ZrAl4C4 [P-3m1]; r2SCAN; Re(ε) at 633 nm 6.0; imaginary dielectric function ε_2(633 nm) 9.7
MgAg2Au6 [C2/m]; r2SCAN; Re(ε) at 633 nm -16; imaginary dielectric function ε_2(633 nm) 5.4
CaAu4Sn5 [Immm]; r2SCAN; Re(ε) at 633 nm -9.7; imaginary dielectric function ε_2(633 nm) 20
TbPtAl [Pnma]; r2SCAN; Re(ε) at 633 nm -3.2; imaginary dielectric function ε_2(633 nm) 15
Mg2VRh3 [P4/mmm]; r2SCAN; Re(ε) at 633 nm -0.18; imaginary dielectric function ε_2(633 nm) 26
Hf2ZrIn3 [Cmmm]; r2SCAN; Re(ε) at 633 nm 3.8; imaginary dielectric function ε_2(633 nm) 18
HfTi5Fe6 [Cmmm]; r2SCAN; Re(ε) at 633 nm 22; imaginary dielectric function ε_2(633 nm) 36
CaPdGa [Pbcm]; r2SCAN; Re(ε) at 633 nm -8.9; imaginary dielectric function ε_2(633 nm) 18
Sr2MgCu4Sn3 [P-4m2]; r2SCAN; Re(ε) at 633 nm -3.7; imaginary dielectric function ε_2(633 nm) 11
ordered Cu3Ge0.5Si0.5 [P4/mmm]; r2SCAN; Re(ε) at 633 nm -19; imaginary dielectric function ε_2(633 nm) 6.8
Ba3Cu2Al9 [Immm]; r2SCAN; Re(ε) at 633 nm 1.4; imaginary dielectric function ε_2(633 nm) 27
CdPdRh2O6 [Cmmm]; r2SCAN; Re(ε) at 633 nm 8.5; imaginary dielectric function ε_2(633 nm) 3.1
Ba2MgAu4Sb3 [P-4m2]; r2SCAN+rVV10; Re(ε) at 633 nm 4.8; imaginary dielectric function ε_2(633 nm) 20
PuSe2 [P4/nmm]; r2SCAN; Re(ε) at 633 nm -0.31; imaginary dielectric function ε_2(633 nm) 5.0
YMg2Pt [Cmcm]; r2SCAN; Re(ε) at 633 nm -7.5; imaginary dielectric function ε_2(633 nm) 18
Ca3Ag2Sn [P4/mmm]; r2SCAN; Re(ε) at 633 nm -8.5; imaginary dielectric function ε_2(633 nm) 9.7